Calculated properties

rubidium bismuth oxide RbBiO2 (C2/c) / r2SCAN / magnetization M: 0.00 Bohr magnetons per atom
CsV3O6(SeO3)2 (P63) / r2SCAN / magnetization M: 0.00 Bohr magnetons per atom
calcium platinum oxide Ca4PtO6 (R-3c) / r2SCAN / magnetization M: 0.00 Bohr magnetons per atom
RbTe (P63/mmc) / PBE / magnetization M: 0.00 Bohr magnetons per atom
AuSbTe (C2/c) / r2SCAN / magnetization M: 0.00 Bohr magnetons per atom
Mg3Cu2Sn3 intermetallic (Amm2) / r2SCAN / magnetization M: 0.00 Bohr magnetons per atom
bismuth indium selenide BiInSe2 (P4/mmm) / r2SCAN+rVV10 / magnetization M: 0.00 Bohr magnetons per atom
zirconium rhenium silicide ZrReSi (P-62m) / PBE / magnetization M: 0.00 Bohr magnetons per atom
indium chromium telluride In3CrTe5 (P3m1) / r2SCAN+rVV10 (remark: the magnetic order is undecided) / magnetization M: 0.33 Bohr magnetons per atom
NbO2Cl (Ama2) / optB86b-vdW / magnetization M: 0.00 Bohr magnetons per atom
lutetium oxybromide (P4/nmm) / optB86b-vdW / magnetization M: 0.00 Bohr magnetons per atom
NaPt4As2 (Cmmm) / r2SCAN / magnetization M: 0.00 Bohr magnetons per atom